DFT results

Zr2RuGe2 [P4/mbm]; DFT-HSE06; cell volume V 172.9 Å³; number of atoms in the cell 10
NiTeSe [P3m1]; DFT-HSE06; cell volume V 61.59 Å³; number of formula units Z 1; volume per atom 20.53 Å³
AgAuSn [I4mm]; DFT-r2SCAN; cell volume V 119.8 Å³; number of atoms in the cell 6
diamond-cubic Ge [Fd-3m]; DFT (LDA); cell volume V 178.5 Å³; number of atoms in the cell 8
B2 ScAg; DFT-r2SCAN; cell volume V (2 atoms) 39.80 Å³
MgHgSe2 [Cm]; N12; cell volume V (16 atoms) 440.1 Å³
HfSn3S8 [I-42m]; SevenNet-l3i5 (machine-learned potential); cell volume V 533.8 Å³; number of atoms in the cell 24
W2TiMoS8 [Pmm2]; rev-vdW-DF2; cell volume V (Z = 1) 217.9 Å³; volume per atom 18.16 Å³
NaLaTi2O6 [I-42m]; MACE-MPA-0 (machine-learned potential); cell volume V (20 atoms) 236.0 Å³
Cu3ScSe3 [R-3]; DFT-HSE06; cell volume V (hexagonal axes) 790.9 Å³; number of formula units Z 6
Pt3B2 [R-3c]; DFT-r2SCAN; cell volume V (hexagonal axes) 368.4 Å³; number of atoms in the cell 30; volume per atom 12.28 Å³
selenium [P3121]; DFT (LDA); cell volume V (3 atoms) 68.63 Å³; volume per atom 22.88 Å³
CsAu3AsCl [P3m1]; DFT-PBE; cell volume V (Z = 1) 199.8 Å³
Ba3Zr2S7 [C2]; r2SCAN+rVV10; cell volume V 1909 Å³; number of formula units Z 6; volume per atom 26.52 Å³
cubic antiperovskite Sr3GeO; HISS+SOC; cell volume V 127.3 Å³; number of formula units Z 1
Sc3IrGa2Al3 [P-62m]; N12; cell volume V (9 atoms) 154.0 Å³
ZrTa2WC4 [Cmmm]; WC; cell volume V (Z = 2) 179.1 Å³
zircon-type scandium vanadate; DFT-r2SCAN; cell volume V 283.4 Å³; number of atoms in the cell 24; volume per atom 11.81 Å³
Ga4As2O9 [Cccm]; DFT-r2SCAN; cell volume V (Z = 4) 718.2 Å³; volume per atom 11.97 Å³
half-Heusler lithium zinc arsenide; DFT-HSE06; cell volume V 208.8 Å³; number of atoms in the cell 12
Y2ReAl3 [P63/mmc]; r2SCAN+rVV10; cell volume V 232.4 Å³; number of formula units Z 2
HfTaCN [P4/mmm]; PW91; cell volume V (Z = 1) 45.95 Å³
Y4InBi3As [P4/nmm]; DFT-r2SCAN; cell volume V (Z = 2) 532.8 Å³; volume per atom 29.60 Å³
CaBi2NbO6 [R3]; DFT-r2SCAN; cell volume V (hexagonal axes, 30 atoms) 432.4 Å³